Computed values

Calculations on Tb$_2$Ir$_3$Ge$_5$ (Ibam, #72) with r²SCAN yield a ρλ product along the least favorable axis of 34.4 ×10⁻¹⁶ Ω m².
Calculations on NiCu$_2$In$_4$ (R-3m, #166) with HSE yield a lowest zone-center optical phonon frequency (negative if imaginary) of 71.55 1/cm.
With r²SCAN, we obtain for the A15 Nb$_3$Si(111) surface (Pm-3n, #223) a work function φ of 3.75 eV.
Calculations on Ag$_2$CdSiSe$_2$S$_2$ (C2, #5) with r²SCAN with spin–orbit coupling (remark: The undoped crystal's own electrons and holes change the coefficient by 10 μV/K or more up to 10¹⁸ per cm³ at 900 K, and the second set's often at heavier doping and lower temperature too. Those values hang on the gap, and on giving electrons and holes the same relaxation time. r2SCAN usually makes a gap too narrow. HSE06 gives these bands a gap of 1.70 eV) yield an electrical conductivity per relaxation time σ/τ of the undoped material in its most conductive direction at 600 K of 0.00018 ×10¹⁸ per Ω m s, an electrical conductivity per relaxation time σ/τ of the undoped material in its most conductive direction at 900 K of 0.011 ×10¹⁸ per Ω m s, a σ/τ (no doping, second principal direction, T = 600 K) of 0.00017 ×10¹⁸ per Ω m s, a σ/τ (no doping, second principal direction, T = 900 K) of 0.011 ×10¹⁸ per Ω m s, a smallest eigenvalue of the σ/τ tensor at zero doping and 600 K of 0.00012 ×10¹⁸ per Ω m s and a smallest eigenvalue of the σ/τ tensor at zero doping and 900 K of 0.0079 ×10¹⁸ per Ω m s.
Calculations on Ag2GaS3 (Cc) with r²SCAN yield a highest phonon frequency ω$_{max}$ of 349 1/cm, a mean phonon frequency of 179 1/cm, a Debye temperature from the mean phonon frequency of 343 K, a width of the widest forbidden frequency range between phonon bands of 42 1/cm, a ZPE of 33.3 meV atom⁻¹ and a constant-volume specific heat (Cv, 298 K) of 0.362 J/g·K.
With r²SCAN, we obtain for ordered Ga$_{0.5}$Al$_{0.5}$BN$_2$ (R3m, #160) (at 5 GPa) an average volume per atom of 8.2 Å³/atom.
With r²SCAN shifted to the HSE06 gap with spin–orbit coupling, we obtain for LiY4BiS8 (R3m) a static index of refraction (electronic only) of 2.41, a high-frequency relative permittivity of 5.81, a n at 589 nm of 2.59, a zero-frequency electronic birefringence Δn(0) of 0.028, a Δn at 589 nm of 0.050 and a lowest photon energy with direct absorption coefficient α$_{dir}$ ≥ 1 μm⁻¹ of 2.74 eV.
With GGA-PBEsol, we obtain for LuBO$_3$ (Pmmn, #59) a Voigt–Reuss–Hill shear modulus of 38.71 GPa, an isotropic Young's modulus in the Voigt–Reuss–Hill (VRH) scheme of 106.6 GPa, a Poisson's ratio (Voigt–Reuss–Hill average) of 0.377, a longitudinal sound speed in the polycrystalline material of 5.417 km s⁻¹, a polycrystalline transverse sound velocity of 2.408 km s⁻¹ and a Debye temperature from elastic constants of 357.1 K.